Simulation summary

Al3CuY2 (space group R-3m) by r²SCAN → mass of Al taken up in step 1 relative to initial sample mass 10.0 %